Simulation summary

Ra$_{2}$LuReO$_{6}$ (#225)
functional: DFT (r2SCAN)
formation energy: -2.85 eV atom⁻¹

A15 Mo3Pt (Pm-3n)
functional: DFT (LDA)
formation energy: -0.12 eV atom⁻¹